{"formula": "Ba2PSbSn", "sg": "P21/m", "xc": "HSE06 + SOC", "undoped carriers of each sign (300 K) [per cm³]": 1.6e+17, "undoped carriers of each sign (600 K) [per cm³]": 3.8e+18, "undoped carriers of each sign (900 K) [per cm³]": 1.4e+19}
{"formula": "Cu2Se3Si", "sg": "Cmc21", "xc": "r2SCAN + SOC", "remark": "The undoped crystal's own electrons and holes change the coefficient by 10 μV/K or more up to 10¹⁸ per cm³ at 900 K, and the second set's often at heavier doping and lower temperature too. Those values hang on the gap, and on giving electrons and holes the same relaxation time. r2SCAN usually makes a gap too narrow. HSE06 gives these bands a gap of 1.68 eV", "undoped carriers of each sign (600 K) [per cm³]": 6.9e+15, "undoped carriers of each sign (900 K) [per cm³]": 4.1e+17}
{"formula": "Cu2O", "sg": "Imma", "xc": "HSE06 + SOC", "undoped carriers of each sign (600 K) [per cm³]": 1.9e+16, "undoped carriers of each sign (900 K) [per cm³]": 5.1e+17}
{"formula": "KC6O3NH2Cl2", "sg": "P-1", "xc": "r2SCAN + SOC", "undoped carriers of each sign (900 K) [per cm³]": 9e+16}
{"formula": "Ag2CdGeSe2Te2", "sg": "Fmm2", "xc": "r2SCAN + SOC", "remark": "The undoped crystal's own electrons and holes change the coefficient by 10 μV/K or more up to 10¹⁹ per cm³ at 300 K, up to 10²⁰ at 600 K and up to 10²⁰ at 900 K, and the second set's often at heavier doping and lower temperature too. Those values, of which some even have their sign reversed, hang on the gap, and on giving electrons and holes the same relaxation time. r2SCAN usually makes a gap too narrow. HSE06 gives these bands a gap of 0.41 eV", "undoped carriers of each sign (300 K) [per cm³]": 9.4e+17, "undoped carriers of each sign (600 K) [per cm³]": 5.6e+18, "undoped carriers of each sign (900 K) [per cm³]": 1.9e+19}
{"formula": "KPrTe2", "sg": "R-3m", "xc": "HSE06", "undoped carriers of each sign (900 K) [per cm³]": 1.1e+15}
{"formula": "As3Cd2I", "sg": "C2/c", "xc": "r2SCAN + SOC", "remark": "The undoped crystal's own electrons and holes change the coefficient by 10 μV/K or more up to 10¹⁸ per cm³ at 900 K, and the second set's often at heavier doping and lower temperature too. Those values hang on the gap, and on giving electrons and holes the same relaxation time. r2SCAN usually makes a gap too narrow. HSE06 gives these bands a gap of 1.44 eV", "undoped carriers of each sign (600 K) [per cm³]": 1.1e+15, "undoped carriers of each sign (900 K) [per cm³]": 9.4e+16}
{"formula": "B2C3Th2", "sg": "Pnnm", "xc": "r2SCAN + SOC", "remark": "The undoped crystal's own electrons and holes change the coefficient by 10 μV/K or more up to 10²¹ per cm³ at 300 K, up to 10²¹ at 600 K and up to 10²¹ at 900 K, and the second set's often at heavier doping and lower temperature too. Those values, of which some even have their sign reversed, hang on the overlap, and on giving electrons and holes the same relaxation time. r2SCAN can close a real gap. HSE06 gives these bands no gap", "undoped carriers of each sign (300 K) [per cm³]": 1.4e+21, "undoped carriers of each sign (600 K) [per cm³]": 1.5e+21, "undoped carriers of each sign (900 K) [per cm³]": 1.6e+21}
{"formula": "pyrite-type MgTe2", "xc": "HSE06 + SOC", "undoped carriers of each sign (900 K) [per cm³]": 4.6e+15}
{"formula": "CuNbO3 (copper niobium oxide)", "sg": "P21/c", "xc": "r2SCAN + SOC", "remark": "The undoped crystal's own electrons and holes change the coefficient by 10 μV/K or more up to 10¹⁸ per cm³ at 600 K and up to 10²⁰ at 900 K, and the second set's often at heavier doping and lower temperature too. Those values, of which some even have their sign reversed, hang on the gap, and on giving electrons and holes the same relaxation time. r2SCAN usually makes a gap too narrow. HSE06 gives these bands a gap of 1.80 eV", "undoped carriers of each sign (600 K) [per cm³]": 2e+17, "undoped carriers of each sign (900 K) [per cm³]": 5.8e+18}
{"formula": "MoCr2Si6 (molybdenum chromium silicide)", "sg": "C222", "xc": "r2SCAN + SOC", "remark": "The undoped crystal's own electrons and holes change the coefficient by 10 μV/K or more up to 10¹⁹ per cm³ at 600 K and up to 10²⁰ at 900 K, and the second set's often at heavier doping and lower temperature too. Those values hang on the gap, and on giving electrons and holes the same relaxation time. HSE06 gives these bands a gap of 1.10 eV", "undoped carriers of each sign (300 K) [per cm³]": 1.1e+16, "undoped carriers of each sign (600 K) [per cm³]": 2.6e+18, "undoped carriers of each sign (900 K) [per cm³]": 2.7e+19}